First-principles data

SnInAu [P6₃mc, No. 186] / DFT (PBEsol) / conventional cell volume (6 atoms): 142.9 Å³
Ge2N2O [Imm2] / r2SCAN meta-GGA / cell volume: 140.2 Å³ / number of formula units Z: 2
GeSi₅ [I-4m2, No. 119] / GFN1-xTB (tight binding) / unit cell volume (12 atoms): 268.2 Å³
InAgS₂ [R-3m, No. 166] / r2SCAN meta-GGA / unit cell volume (hexagonal axes, 12 atoms): 239.4 Å³
MgPdTe [F-43m] / r²SCAN+rVV10 / volume of the conventional unit cell: 254.4 Å³ / number of formula units Z: 4 / volume per atom: 21.20 Å³
Mn2FeNi2CoAl2 [P-4m2] / DFT (PBEsol) / unit cell volume: 91.35 Å³ / number of atoms in the cell: 8 / volume per atom: 11.42 Å³
AuLiF₄ [I4/mcm, No. 140] / r²SCAN+rVV10 / unit cell volume (24 atoms): 347.0 Å³
BPO₄ [C222₁, No. 20] / r2SCAN meta-GGA / unit cell volume: 245.5 Å³ / number of formula units Z: 4
Au₃Ti [Pmmn, No. 59] / vdW-DF-cx / unit cell volume (Z = 2): 132.8 Å³
Zn₂Ni₂₀MoB₆ [Fm-3m, No. 225] / r2SCAN meta-GGA / unit cell volume (Z = 4): 1132 Å³
AlGa₃Sb₄ [Cm, No. 8] / r2SCAN meta-GGA / volume of the conventional unit cell: 469.0 Å³ / number of formula units Z: 2
In₃Pt [I4/mmm, No. 139] / vdW-DF-cx / cell volume: 169.3 Å³ / number of formula units Z: 2 / volume per atom: 21.17 Å³